Calculated properties

Within PET-OMat-S (machine-learned potential), V2Si [I4/mmm] is found to have a conventional cell volume (Z = 2) of 78.69 Å³.

Within DFT (PBEsol), Pb2NbIrO6 [Fm-3m] is found to have a conventional cell volume (40 atoms) of 507.2 Å³.

BaMgF4 [Cmc21] was studied in HSE06+D3, where its conventional cell volume (Z = 4) equals 342.2 Å³ and its volume per atom equals 14.26 Å³.

Within MACE-MPA-0 (machine-learned potential), MnGeO4 [Cmmm] (remark: not the ground state) is found to have a conventional cell volume of 115.9 Å³ and a number of formula units Z of 2.